First-principles data

DFT-PBEsol predicts that titanium hafnium oxide (Ti2Hf2O7) (space group C2/m) (lattice parameters set to Lu2Hf2O7 values) has a net magnetization of 0.18 μ_B/atom. r²SCAN+U gives Dy-211 (BaDy2CuO5) (remark: in its own antiferromagnetic order; 4f moments left out) a net magnetization of 0.00 μ_B/atom. r²SCAN+U gives MgMn2(BO3)2 (space group R-3) a net magnetization of 0.00 μ_B/atom. DFT (r2SCAN) gives NaCaBiF6 (space group P3) a net magnetization of 0.00 μ_B/atom. DFT (r2SCAN) gives intermetallic TiFePdGa (space group F-43m) a net magnetization of 0.00 μ_B/atom. DFT (r2SCAN) gives Zn4TeS3 (space group P-43m) a net magnetization of 0.00 μ_B/atom. r²SCAN+rVV10 predicts that Si(SeO4)2 (space group C2/c) has a net magnetization of 0.00 μ_B/atom. DFT (r2SCAN) predicts that fergusonite lutetium tantalate (space group C2/c) has a net magnetization of 0.00 μ_B/atom. hybrid DFT (HSE06) predicts that zirconium titanium oxide (Zr5Ti7O24) (space group Pc) has a net magnetization of 0.00 μ_B/atom. DFT (r2SCAN) predicts that intermetallic NbCr4Al (space group F-43m) has a net magnetization of 0.00 μ_B/atom. DFT-PBEsol predicts that Ti3W2B4C4 (space group R-3m) has a net magnetization of 0.00 μ_B/atom. DFT (r2SCAN) predicts that NaBaV3O9 (space group P-6c2) has a net magnetization of 0.00 μ_B/atom. hybrid DFT (HSE06) predicts that ordered Mg0.2Cd0.8S (space group I-4) has a net magnetization of 0.00 μ_B/atom. WC predicts that intermetallic Fe2Co (space group Cmmm) has a net magnetization of 2.30 μ_B/atom. DFT (r2SCAN) gives intermetallic WMnRh2 (space group I4/mmm) a net magnetization of 0.00 μ_B/atom. DFT (r2SCAN) gives magnesium scandium oxide (MgSc2O4) (space group Fd-3m) a net magnetization of 0.00 μ_B/atom. DFT (r2SCAN) gives magnesium indium neptunium oxide (Mg2InNpO6) (space group R3) a net magnetization of 0.20 μ_B/atom. r²SCAN+U predicts that zircon-type uranium(IV) silicate has a net magnetization of 0.00 μ_B/atom. DFT (r2SCAN) gives BaYbSi4N7 (space group P63mc) a net magnetization of 0.08 μ_B/atom. DFT-PBEsol gives iron palladium aluminum boride (Fe2PdAl2B2) (space group Cmmm) ((001) in-plane biaxial strain of -1.6%) a net magnetization of 0.30 μ_B/atom. DFT (r2SCAN) gives Cs2Na(CO3)2 (space group R-3m) a net magnetization of 0.09 μ_B/atom. r²SCAN+rVV10 gives europium magnesium bismuth antimonide (EuMg5Bi2Sb2) (space group P-3m1) a net magnetization of 0.70 μ_B/atom. DFT (r2SCAN) gives lutetium zirconium oxide (Lu2Zr2O7) (space group C2/m) a net magnetization of 0.00 μ_B/atom. DFT (r2SCAN) predicts that intermetallic Pt27Cu5 (space group I4/mmm) has a net magnetization of 0.00 μ_B/atom.